First-principles data

Mo5B3 (I4/mcm, No. 140) | r2SCAN | rms displacement along one axis at 298 K (Mo) 0.051 Å | rms displacement along one axis at 298 K (B) 0.068 Å